Calculated properties

With HSE06, we obtain for NaSO₂ [#13] a calculated E_gap of 3.46 eV.
Calculations on the (010) strontium pyrotantalate surface [#63] (terminated by Sr over 2 O, from the bulk band edges) with r2SCAN yield a conduction band minimum below the vacuum level of 3.18 eV.
Calculations on SrAgO₂ [#12] (+1.2% uniaxial strain along [001]) with HSE06 yield a calculated E_gap of 1.53 eV.
With r2SCAN, we obtain for a slab model of the (100) surface of MgLaY (about 8 Å thick, with Zn for the outermost Mg) a workfunction of 3.15 eV.
With r2SCAN, we obtain for MgTi [#67] a real part of the dielectric constant at a wavelength of 633 nm of -1.5 and an imaginary part of the dielectric function at 633 nm of 32.
With HSE06, we obtain for Ca3Sc3Sn2TaO14 [P321] a m_e* of 0.54 m_0.
With r2SCAN, we obtain for Nb₂P₅ [#62] an average Bader volume of Nb of 12.7 Å^3 and an average Bader volume of P of 17.4 Å^3.
With r2SCAN+rVV10, we obtain for RbGaHfBr₆ [#163] an effective mass of electrons in the (001) plane of 9.1 m_0 and a conduction-band effective mass along c of 17 m_0.
Calculations on CsLiPtCl6 [P312] with r2SCAN+rVV10 shifted to the HSE06 gap yield a n(0) of 1.83, an ε_inf of 3.35, a real refractive index (589 nm) of 1.90, an optical birefringence (λ → ∞) of 0.015, a birefringence Δn at 589 nm of 0.025 and a V_d of 16.
Calculations on LiMgPdSn-type VFeCoAl with r2SCAN yield a net spin moment of 0.00 μ_B/atom.
With r2SCAN shifted to the HSE06 gap, we obtain for TlBi₃O₄I₂ [#38] a refractive index n_a at 589 nm of 2.72, a refractive index at 589 nm for light polarized along b of 2.71 and a refractive index for 589 nm light polarised parallel to the c-axis of 2.52.
With BLYP, we obtain for YAgO [#129] an enthalpy of formation of -2.22 eV atom⁻¹.
Calculations on TiMo₂Ga [#40] with r2SCAN yield an absorption cross section per unit volume of a small sphere in water from 400 to 700 nm of 9.7 μm²/μm³ and an absorption cross section per unit volume of a small sphere in water from 700 to 1350 nm of 3.9 μm²/μm³.
Calculations on C17H12O5 [P21] with r2SCAN+rVV10 yield an E above hull of 285 meV/atom, an atomization energy per atom of 5.30 eV atom⁻¹ and a calculated density of 1.58 g/cm³.
Calculations on KLuGe₂O₆ [#15] with r2SCAN yield an effective hole mass 16° away from the [10−1] direction of 2.6 m_0, a hole eff. mass (b direction) of 3.1 m_0 and an effective hole mass 18° away from the [101] direction of 8.8 m_0.
Calculations on nickel carbonate [#167] (at 300 K) with r2SCAN+U yield a grain-interior phonon thermal conductivity parallel to a at 100 nm grain size of 10 W/mK, a κ_L along b in a single 100 nm grain of 10 W/mK and an intragranular κ_lat along the c axis (grain size 100 nm) of 9.8 W/mK.
With r2SCAN+rVV10, we obtain for a B2 HoMg (110)/orthorhombic Sb₂S₃ (101) stack, fit 2 a shortest nearest-neighbor distance across the interface of 2.46 Å and an interface dipole of -1.76 eV.
With r2SCAN+D3(BJ), we obtain for GeI3 [R-3] a directional harmonic mean hole mass ⟨1/m_h*⟩⁻¹ of 1.250 m_0.
Calculations on SFMO [#12] with HSE06 yield a calculated E_g (one spin channel) of 3.75 eV.
Calculations on RhPtAgAl [#216] (at 5 GPa) with PBEsol+DMFT yield a largest long-lived d-shell local moment in the paramagnetic state of 0.108 μ_B, a max. instantaneous d moment of 1.167 μ_B and a quasiparticle mass renormalization of 1.107.
Calculations on interstitial lithium in hafnium oxide [#29] with r2SCAN, against HSE06's band edges yield a depth of the donor charge transition level from the CBM of 0.89 eV, an acceptor ionization energy of 5.39 eV and a trap depth of the deepest defect level, relative to the nearest band edge of 0.89 eV.
Calculations on Ba2MgBi2 [Ibam] with r2SCAN+rVV10 yield a m_e* of 0.45 m_0.
Calculations on a tetragonal CdAs₂ (110)/tetragonal Sr₃SiO₅ (110) stack with r2SCAN+rVV10 yield an interfacial work of separation of 0.995 J m-2, a shortest nearest-neighbor distance across the interface of 2.03 Å and an interface dipole of 1.99 eV.
With r2SCAN, we obtain for SrPbAlTaO₆ [#216] an enthalpy of formation of -2.94 eV atom⁻¹.
With r2SCAN+rVV10, we obtain for Rb₂VPoSe₂ [#12] a m_e* of 2.30 m_0.
Calculations on an InBi/Si (111) stack with r2SCAN with HSE06 band edges (remark: this method failed its lab check) yield an electron barrier height of 0.81 eV and a hole barrier height of 0.31 eV.
Calculations on oxygen incorporated on the nitrogen sublattice in yttrium carbodiimide [#12] (site 4i at 0.01 0 0.24) with HSE06 yield a transition level ε(+/−) measured from the VBM of 3.05 eV and a transition level ε(+/−) measured down from the CBM of 0.52 eV.
With r2SCAN, we obtain for the (0001) CdPtS₃ surface [#148] an E_vac − E_VBM of 6.04 eV.
With r2SCAN, we obtain for the (110) Rb₂NiAs₂ surface [#63] (no spin) a surface energy of 0.26 J m-2.
With r2SCAN+rVV10, we obtain for VN₃S₂Cl₂ [#2] a pressure derivative of the band gap of -80.2 meV/GPa, a calculated volumetric deformation potential of the energy gap of 1.36 eV, a calculated rate of change of the minimum vertical gap with the natural logarithm of volume of 0.94 eV and a bulk modulus under hydrostatic loading of 16.9 GPa.
Calculations on SrCu₂GeS₄ [#121] with an optimally tuned hybrid (PBE-based, with a spin-orbit correction) yield a calculated smallest vertical gap minus fundamental gap at the optimally tuned hybrid level of 0.00 eV.
With r2SCAN with HSE06 band edges, we obtain for carbon incorporated on the germanium sublattice in antifluorite dicalcium germanide (in the growth that favours it most) a charge-state +4 formation energy (E_F at the VB maximum) of 2.46 eV, a charge-state +3 formation energy (E_F at the VB maximum) of 2.15 eV, a charge-state +2 formation energy (E_F at the VB maximum) of 2.14 eV, a charge-state +1 formation energy (E_F at the VB maximum) of 2.12 eV and a charge-state 0 formation energy (E_F at the VB maximum) of 2.04 eV.